Calculated properties

Formula; Symmetry; System; Functional; Remark; Result
As2NiSrV; I-4m2; -; HSE06; -; "density of states within about 0.2 eV of the Fermi energy 0.183 states/eV per atom; spin polarisation near the Fermi level 30.63 %; maximum site-projected spin moment 1.867 Bohr magnetons"
Cu2Te2Tl; I4/mmm; -; r2SCAN; -; "average atomic basin volume of thallium from Bader analysis 30.5 Å3; average atomic basin volume of copper from Bader analysis 14.3 Å3; average atomic basin volume of tellurium from Bader analysis 33.0 Å3"
Ta2Co3Ru3; Pmmm; -; r2SCAN; -; atomic volume 13.5 A^3/atom
Ca2PtSn; P21/m; -; r2SCAN; -; "Re εr at 633 nm wavelength -2.2; imaginary part of the relative permittivity at 633 nm 9.6"
C10H9BrO5; P-1; -; r2SCAN+rVV10; -; "bulk/shear modulus ratio 2.88; longitudinal sound velocity vL 3.17 km s⁻¹; transverse wave speed cT 1.54 km s⁻¹; average acoustic velocity 1.73 km s⁻¹; Debye temperature 243 K; glass limit of κ_lat 0.77 W/m·K"
Ru2Sn3Ti3; P-62m; -; r2SCAN; -; "elastic stiffness constant C11 234 GPa; elastic stiffness constant C12 116 GPa; elastic stiffness constant C13 81.1 GPa; elastic stiffness constant C33 252 GPa; elastic stiffness constant C44 65.1 GPa"
ReSTe; F-43m; electron carriers; r2SCAN+SOC; The undoped crystal's own electrons and holes change the coefficient by 10 μV/K or more up to 10¹⁹ per cm³ at 300 K, up to 10²⁰ at 600 K and up to 10²¹ at 900 K, and the second set's often at heavier doping and lower temperature too. Those values, of which some even have their sign reversed, hang on the gap, and on giving electrons and holes the same relaxation time. r2SCAN usually makes a gap too narrow. HSE06 gives these bands a gap of 0.43 eV; "Seebeck coefficient S at T = 900 K and doping concentration 1e+18 cm⁻³ 121 uV/K; Seebeck coefficient S at T = 900 K and doping concentration 1e+19 cm⁻³ 115 uV/K; Seebeck coefficient S at T = 900 K and doping concentration 1e+20 cm⁻³ 24 uV/K; Seebeck coefficient S at T = 900 K and doping concentration 1e+21 cm⁻³ -148 uV/K"
Mo3Nb; Fm-3m; -; r2SCAN; -; "surface energy of the most stable facet and termination 2.84 J m-2; work function of the most stable termination of the lowest-energy surface 4.49 eV"
Zr(AsO4)F; C2/m; electrons; HSE06+SOC; -; "Seebeck coefficient S at T = 600 K and doping concentration 1e+18 cm⁻³ -790 uV/K; Seebeck coefficient S at T = 600 K and doping concentration 1e+19 cm⁻³ -591 uV/K; Seebeck coefficient S at T = 600 K and doping concentration 1e+20 cm⁻³ -394 uV/K; Seebeck coefficient S at T = 600 K and doping concentration 1e+21 cm⁻³ -203 uV/K"
PbZnSSe; P63mc; -; LDA; -; calculated energy band gap 1.15 eV
AlInO3; R-3; -; TASK; -; me* 0.35 m_0
monoclinic HfO2; P21/c; Ca on Hf's site next to Y on Hf's site; HSE06; "the host may rearrange around Ca_Hf–Y_Hf(-1); the host may rearrange around Ca_Hf(0)"; association energy (positive means attraction) for Ca_{Hf}^0 + Y_{Hf}^1- → (Ca_{Hf}-Y_{Hf})^1- 0.49 eV
In2Mg2SSe4; P-3m1; -; r2SCAN+rVV10; -; atomic volume 24.8 A^3/atom
Cl6NaRbU; P-31c; -; HSE06; -; max abs(m) in U atomic spheres 1.88 Bohr magnetons
a-Ge43Te33Se24; -; -; r2SCAN+rVV10; a learned potential made the glass; "harmonic specific heat at 100 K 0.203 J g⁻¹ K⁻¹; harmonic specific heat at 150 K 0.234 J g⁻¹ K⁻¹; harmonic specific heat at 200 K 0.248 J g⁻¹ K⁻¹; harmonic specific heat at 250 K 0.256 J g⁻¹ K⁻¹; harmonic specific heat at room temperature 0.260 J g⁻¹ K⁻¹; harmonic specific heat at 400 K 0.264 J g⁻¹ K⁻¹"
Mn2TaTe6; C2/m; -; r2SCAN+rVV10; -; "magnitude of e²qQ/h at the Ta site 1396 MHz; highest-frequency Ta NQR line 293 MHz"
HgMg2S4Zn; I-42m; Li on the Zn site; DD-RSH-CAM; -; "E(1+/1-) - E_VBM 1.26 eV; E_CBM - E(1+/1-) 2.26 eV"
BaMg2Pt2; I4/mmm; -; r2SCAN; -; atomic volume 22.7 A^3/atom
C22H30CuN4O14S2; P-1; -; r2SCAN+rVV10 shifted to the HSE06 gap; -; "refractive index for 589 nm light polarised at an angle of 35° to the a-axis 1.58; real part of the refractive index at 589 nm with the electric field 14° off the b axis 1.74; refractive index at 589 nm at 53° to the c axis 1.75"
CCr2PtW; P4/mmm; at the lattice parameters of WCr2PtN; PBEsol; -; "vt (polycrystal) 3.519 km s⁻¹; Debye temperature from elastic wave velocities 509.8 K"
CaGeSe2; Pm; electron carriers; HSE06+SOC; -; "maximum S²σ/τ at room temperature 5.0 ×10¹⁰ W/(m K² s); maximum S²σ/τ at 600 K 19 ×10¹⁰ W/(m K² s); maximum S²σ/τ at 900 K 43 ×10¹⁰ W/(m K² s)"
K2SrPaS4; P2/m; -; r2SCAN+rVV10; -; E_form -1.97 eV/atom
Al2FeGaHf3Rh2; Imm2; -; r2SCAN; -; Fe local moment 2.14 Bohr magnetons
O7Sb2Sr2; Fd-3m; -; r2SCAN+rVV10; -; magnetic moment 0.00 μB per atom
Hf2N4OSTi2; Amm2; -; PBEsol; -; "direction-averaged hole mass mh (harmonic mean) 0.596 m_0; Γ-point frequency of the computational cell's topmost phonon branch 837.2 cm⁻¹"
Br3ClNa4; Pm-3m; -; r2SCAN+rVV10; -; "E_above_hull 9 meV atom⁻¹; cohesive energy per atom 3.16 eV/atom; mass per unit volume 3.09 g/cm3"
Ba2CrMnO6; C2/m; -; r2SCAN+U; -; magnetization 0.085 T
CuIn3P2Te2; P-4m2; -; r2SCAN+rVV10 and r2SCAN; signs depend on the cell's orientation; "piezo constant e15 0.01 C m⁻²; piezo constant e31 0.00 C m⁻²"
P6322 BaAl2O4(0001) on Pmc21 AlGaN2(010) [wurtzite (10-10)]; -; -; r2SCAN+rVV10; -; "interface separation energy 2.10 J m-2; smallest cross-interface atomic separation 1.89 Å; interface dipole -0.59 eV"
CuPtTa2; Pmm2; -; r2SCAN; -; ρλ along the worst axis 30.2 ×10⁻¹⁶ Ω m²
B2Ga2K2O7; P321; -; r2SCAN; -; static dielectric constant κ 7.1
MgO4V2; I41/a; -; r2SCAN+U; -; E_form -2.70 eV/atom